Simulation summary

r2SCAN+rVV10 gives glassy GeTeSe (atomic ratio Ge:Te:Se = 25:25:50) (remark: a learned potential made the glass) a vibrational entropy at room temperature of 5.15 k_B per atom and a zero-point vibrational energy of 25.5 meV/atom. r2SCAN+rVV10 predicts that amorphous In15S85 (remark: a learned potential made the glass) has a vibrational entropy at room temperature of 3.99 k_B per atom and a zero-point vibrational energy of 39.9 meV/atom. DFT-r2SCAN gives melt-quenched amorphous Fe–Co–P (80 at.% Fe, 9 at.% Co and 11 at.% P) (remark: a learned potential made the glass) a vibrational entropy at room temperature of 3.45 k_B per atom and a zero-point vibrational energy of 38.8 meV/atom. r2SCAN+rVV10 predicts that glassy HfZrAlOx (Hf:Zr:Al = 54:33:13) (remark: a learned potential made the glass) has a vibrational entropy at room temperature of 2.29 k_B per atom and a zero-point vibrational energy of 70.3 meV/atom.